Simulation summary

Compound & Symmetry & Functional & Result \\
\hline
RbBeVO4 & Pna2_1 & r²SCAN & Rb 4p electron count per atom (filled states) 6.0; Rb 4p-band center vs. VBM (occupied states) -8.50 eV; V 3d electron count per atom (filled states) 3.0; V 3d-band center vs. VBM (occupied states) -3.00 eV; O 2p electron count per atom (filled states) 4.9; O 2p-band center vs. VBM (occupied states) -1.96 eV \\
C8H8BrNOTe & C2/c & r²SCAN+rVV10 & N 2p electron count per atom (filled states) 2.9; N 2p-band center vs. VBM (occupied states) -4.54 eV; Te 5s electron count per atom (filled states) 1.8; Te 5s-band center vs. VBM (occupied states) -10.17 eV; Te 5p electron count per atom (filled states) 3.2; Te 5p-band center vs. VBM (occupied states) -2.37 eV \\
Mg5Au2 & Ibam & r²SCAN & Au 5d electron count per atom (filled states) 9.8; occupied Au 5d band centre relative to E_F -5.20 eV \\
Na2Au2Si & C2/c & r²SCAN & Au 5d electron count per atom (filled states) 9.7; occupied Au 5d band centre relative to E_F -5.07 eV; Si 3p electron count per atom (filled states) 3.3; occupied Si 3p band centre relative to E_F -3.15 eV \\
NiPdS2 & P-4m2 & r²SCAN & Ni 3d electron count per atom (filled states) 8.7; occupied Ni 3d band centre relative to E_F -1.52 eV; Pd 4d electron count per atom (filled states) 8.9; occupied Pd 4d band centre relative to E_F -2.88 eV; S 3p electron count per atom (filled states) 4.5; occupied S 3p band centre relative to E_F -4.13 eV \\
YbNiIn4 & Cmcm & r²SCAN & In 5s electron count per atom (filled states) 1.0; occupied In 5s band centre relative to E_F -5.70 eV; In 5p electron count per atom (filled states) 2.0; occupied In 5p band centre relative to E_F -3.25 eV \\
Ba6Pd2HBr3 & C2/m & r²SCAN+rVV10 & Br 4p electron count per atom (filled states) 5.8; occupied Br 4p band centre relative to E_F -5.67 eV \\
RbGaCr2O8 & C2/m & r²SCAN & Rb 4p electron count per atom (filled states) 6.0; Rb 4p-band center vs. VBM (occupied states) -7.96 eV; Ga 4s electron count per atom (filled states) 0.4; Ga 4s-band center vs. VBM (occupied states) -6.29 eV; Ga 4p electron count per atom (filled states) 0.7; Ga 4p-band center vs. VBM (occupied states) -4.34 eV \\